Simulation summary

Task: estimate the r2SCAN+rVV10 with HSE06 band edges result for Fm-3m NiSi<sub>2</sub>(110)/Fd-3m C(100), fit 3 (remark: this method failed a lab check: a barrier's change between two metals on one substrate).
Answer: n-type barrier height 4.47 eV and p-type barrier height 0.836 eV

Task: estimate the r2SCAN with HSE06 band edges result for PdSi on Si(100) (remark: this method failed a lab check: a barrier's change on adding atoms).
Answer: n-type barrier height 0.624 eV and p-type barrier height 0.495 eV

Q: What does r2SCAN+rVV10 with HSE06 band edges give for Cu(100)/PdS<sub>2</sub> monolayer (remark: this method failed a lab check: a barrier's change between two contacts, against spectra)?
A: The n-type barrier height is 0.53 eV and the p-type barrier height is 1.707 eV.

Task: estimate the r2SCAN with HSE06 band edges result for YGa2 on Ge(001) (remark: this method failed its lab check).
Answer: n-type barrier height 0.35 eV and p-type barrier height 0.31 eV

Q: What does r2SCAN with HSE06 band edges give for NiGa on GaAs(001) (remark: this method failed a lab check: a barrier's change between two contacts on one III–V crystal; this method failed a lab check: a barrier's change between two nitrides or other such compounds on Si or Ge)?
A: The n-type barrier height is 0.67 eV and the p-type barrier height is 0.56 eV.

Q: What does r2SCAN+rVV10 with HSE06 band edges give for Im-3m W(110)/P4<sub>2</sub>/mnm ZnF<sub>2</sub>(100), fit 2 (remark: this method failed a lab check: a barrier's change between two metals on one substrate)?
A: The n-type barrier height is 1.19 eV and the p-type barrier height is 4.96 eV.

Q: What does r2SCAN+rVV10 with HSE06 band edges give for Fm-3m Ag(110)/Pnnm InS(010) (remark: this method failed a lab check: a barrier's change between two metals on one substrate)?
A: The n-type barrier height is 0.906 eV and the p-type barrier height is 0.982 eV.

Task: estimate the r2SCAN+rVV10 with HSE06 band edges result for Cmcm ZrSi<sub>2</sub>(010)/R-3c NaNO<sub>3</sub>(10-14) (remark: this method failed a lab check: a barrier's change between two metals on one substrate).
Answer: n-type barrier height 0.67 eV and p-type barrier height 4.46 eV

Task: estimate the r2SCAN+rVV10 with HSE06 band edges result for Ti<sub>3</sub>C<sub>2</sub>Cl<sub>2</sub>/ZrS<sub>2</sub> monolayer (remark: this method failed a lab check: a barrier's change between two contacts, against spectra).
Answer: n-type barrier height 0.257 eV and p-type barrier height 1.73 eV

Q: What does r2SCAN with HSE06 band edges give for TiN on ZnO(10-10) (remark: this method failed its lab check)?
A: The n-type barrier height is -0.19 eV and the p-type barrier height is 2.69 eV.

Q: What does r2SCAN+rVV10 with HSE06 band edges give for P6/mmm MgB<sub>2</sub>(10-11)/P6<sub>3</sub>/mmc BN(0001) (remark: this method failed a lab check: a barrier's change between two metals on one substrate)?
A: The n-type barrier height is 1.94 eV and the p-type barrier height is 3.58 eV.

Q: What does r2SCAN with HSE06 band edges give for Sb on AlSb(001) (remark: this method failed a lab check: a barrier's change between two contacts on one III–V crystal; this method failed a lab check: a barrier's change between two nitrides or other such compounds on Si or Ge)?
A: The n-type barrier height is 0.63 eV and the p-type barrier height is 0.95 eV.

Task: estimate the r2SCAN+rVV10 with HSE06 band edges result for a film of TiN(001) on BeO(10−10).
Answer: n-type barrier height 4.25 eV

Q: What does r2SCAN+rVV10 with HSE06 band edges give for VS<sub>2</sub>/WS<sub>2</sub> monolayer (remark: this method failed a lab check: a barrier's change between two contacts, against spectra)?
A: The n-type barrier height is 1.608 eV and the p-type barrier height is 0.459 eV.

Q: What does r2SCAN with HSE06 band edges give for Ir on GaSb(100) (remark: this method failed a lab check: a barrier's change between two contacts on one III–V crystal; this method failed a lab check: a barrier's change between two nitrides or other such compounds on Si or Ge)?
A: The n-type barrier height is 0.58 eV and the p-type barrier height is -0.04 eV.

Q: What does r2SCAN with hybrid band edges give for amorphous Lu0.8Sc0.2O1.5 on GaN (remark: a learned potential made the glass; this method failed a lab check: barrier for electrons)?
A: The electron injection barrier is 1.215 eV.